BeMgCd2Te4 (P-42m), +1.6% equibiaxial strain in (001) by r2SCAN meta-GGA => strain component in the direction normal to (001) -2.042 %